Simulation summary

compound; symmetry; case; theory; result
Cd2Hg2ZnSe5; R3m; -; PET-OMat-S (machine-learned potential); "softest optical mode frequency at q = 0 (negative if unstable) 20.07 cm-1; isotropic average of the lattice thermal conductivity tensor at 300 K 1.170 W m⁻¹ K⁻¹; lattice thermal conductivity κ_⊥ (normal to c) at 300 K 1.340 W m⁻¹ K⁻¹; κ_L along the c axis at 300 K 0.828 W m⁻¹ K⁻¹; Tr(κ_L)/3 at 300 K with zero isotopic mass variance 1.177 W m⁻¹ K⁻¹"
Cs2Ca2AsSb; P4mm; -; DFT-PBEsol; "softest optical mode frequency at q = 0 (negative if unstable) 38.07 cm-1; mean high-frequency relative permittivity 6.399; isotropic average of the lattice thermal conductivity tensor at 300 K 1.080 W m⁻¹ K⁻¹; lattice thermal conductivity κ_⊥ (normal to c) at 300 K 1.359 W m⁻¹ K⁻¹; κ_L along the c axis at 300 K 0.524 W m⁻¹ K⁻¹; Tr(κ_L)/3 at 300 K with zero isotopic mass variance 1.093 W m⁻¹ K⁻¹"
Cd5SeTe4; I-4m2; -; DFT-PBEsol; softest optical mode frequency at q = 0 (negative if unstable) 29.24 cm-1
La2PdZnAs2O2; P-4m2; +1.6% [100] uniaxial strain, lateral dimensions fixed; MACE-MPA-0 (machine-learned potential); softest optical mode frequency at q = 0 (negative if unstable) 49.24 cm-1